Simulation summary

Pd12GeSi5 [P-62m]
functional: PBEsol
total spin moment per formula unit: 0.00 μB